## h-BN (space group P63/mmc), C on N's site next to C on N's site
hybrid DFT (HSE06) results
trap level Et − Ev (+/0): 0.33 eV
trap depth Ec − Et (+/0): 5.22 eV
trap level Et − Ev (0/-): 2.12 eV
trap depth Ec − Et (0/-): 3.43 eV
trap level Et − Ev (-/2-): 3.82 eV
trap depth Ec − Et (-/2-): 1.73 eV

## LaVON (space group #129)
DFT (r2SCAN) results
remark: metallic, and in good metals electrons carry most of the heat
Pugh's ratio B/G: 3.16
compressional wave velocity: 5.81 km s⁻¹
transverse elastic wave velocity vt: 2.74 km s⁻¹
average sound velocity: 3.08 km s⁻¹
Debye characteristic temperature: 360 K
κ_min: 0.97 W m⁻¹ K⁻¹

## K2LiCuF6 (space group #225)
DFT (r2SCAN) results
energy above the convex hull: 0.0 meV per atom
E_coh: 3.87 eV/atom
density: 3.54 g cm⁻³

## Ba2AgCo3F12 (space group #12)
r2SCAN+U results
electron density-of-states effective mass: 19 m₀
effective conduction band density of states (300 K): 2e+21 per cm³
gap to the next-higher conduction band in the same spin channel: 0.08 eV
energy distance to the bottom of the conduction band of opposite spin: 2.78 eV
hole mass: 35 m₀
density of states effective mass of holes: 18 m₀

## film of TiRe(110) (Pm-3m) on SrO(100) (Fm-3m)
r2SCAN+rVV10 results
remark: this method failed a lab check: work of separation
work of separation: 1.01 J m-2

## ordered BaTe0.25Se0.75 (space group #166)
AM05 results
average electron effective mass: 0.41 m₀

## In3Bi2 (space group P-3m1), on the lattice of In3Sb2
DFT-PBEsol results
lowest Γ-point phonon frequency excluding acoustic modes (imaginary reported as negative): 46.83 cm^-1

## Cs3(B12H12)Cl (space group #166)
DFT (r2SCAN) results
conduction-band Fröhlich electron–phonon coupling constant: 3.37
electron polaron binding energy Ep: 58 meV
electron-polaron mass m_pol: 0.89 m₀
mean longitudinal optical phonon energy: 16 meV

## (111) C15 NbCr2 surface (space group #227), outermost layer 3 Cr, subsurface Nb and, on the other side, outermost layer Nb, subsurface Cr
DFT (r2SCAN) results
γ_avg: 3.46 J m-2
azimuthally averaged mean surface stress (tensile > 0): 2.5 N/m

## C16H8F2N2O2 (space group #14)
r2SCAN+rVV10 results
energy above the convex hull: 291 meV per atom
E_coh: 5.54 eV/atom
density: 1.72 g cm⁻³

## Sr5Al2Sb6 (space group #62)
r2SCAN+rVV10 results
average Sr Bader charge: 1.41 e
average Al Bader charge: 1.65 e
average Sb Bader charge: -1.72 e

## Rb3Tl3PuBr8 (space group #166)
hybrid DFT (HSE06) results
theoretical Eg^dir: 1.10 eV

## Co2ZnGa2 (space group #127)
r2SCAN with spin–orbit coupling results
spin-only magnetisation: 0.32 T

## (120) BaHfS3 surface (space group #62)
r2SCAN+rVV10 results
γ_surf: 0.8 J m-2

## WCo6Al5 (space group #65), (001)-layered antiferromagnetic order
v2-sregTM results
net spin moment: 0.0 Bohr magnetons per atom

## Er4OsBr4 (space group C2/c)
r2SCAN+rVV10 shifted to the HSE06 gap results
remark: 4f levels left out
theoretical optical absorption onset relative to Eg: 0.21 eV
direct absorption onset at α = 10 μm⁻¹: 2.03 eV
α at 589 nm (direct transitions only): 12 per μm
ideal solar conversion efficiency of a 0.5 micron thick PV cell without phonon-assisted absorption: 27.6 %

## cubic KNbO3
r2SCAN+rVV10 results
isotropic modulus of rigidity: 127 GPa
polycrystalline Young's modulus E: 315 GPa
isotropic Poisson ratio ν: 0.237
elastic stiffness coefficient c11: 436 GPa
elastic stiffness coefficient c12: 81.7 GPa
elastic stiffness coefficient c13: 81.7 GPa
expt.: C11 = 255 GPa (cubic, high-temperature cubic phase), C12 = 80 GPa (cubic perovskite)

## NaErGeO4 (space group #62)
DFT (r2SCAN) results
G-modulus: 52.1 GPa
E-modulus: 133 GPa
Poisson coefficient: 0.28
density: 5.74 g cm⁻³
bulk modulus (K): 101 GPa
Ranganathan–Ostoja-Starzewski anisotropy index: 0.03

## Mn3GeCl8 (space group #166)
r2SCAN+U+rVV10 results
EFG tensor eigenvalue Vzz for Mn: 1.05 ×10²¹ V/m²
EFG asymmetry parameter η at the Mn site: 0.48
magnitude of the Mn quadrupole coupling constant: 8.38 MHz
Mn NQR frequency ν_NQR (highest line): 2.41 MHz
EFG tensor eigenvalue Vzz for Ge: 1.50 ×10²¹ V/m²
EFG asymmetry parameter η at the Ge site: 0.00

## amorphous Sn28Zn27In23Mg22 oxide
r2SCAN with HSE06's shift results
remark: a learned potential made the glass
refractive index n at λ = 633 nm: 2.038

## Pnma HfSi(210) on Pmc21 AlGaN2(100) [wurtzite (11-20)]
r2SCAN+rVV10 results
remark: this method failed a lab check: work of separation
work of separation: 2.21 J m-2

## Cs3LiPu2Se6 (space group C2/m)
r2SCAN+rVV10 results
E_coh: 3.85 eV/atom
density: 5.88 g cm⁻³
formation energy with SOC: -1.581 eV/atom

## CuPt3O6 (space group #65)
r2SCAN+U, with independent particles results
k_film(248 nm): 1.58
refractive index n of the film at 248 nm: 2.04

## Rb2MnCu2Te4, (110) surface slab, ca. 8 Å thick, in the ordered crystal's own setting
hybrid DFT (HSE06) results
max. atomic spin moment ms: 3.963 Bohr magnetons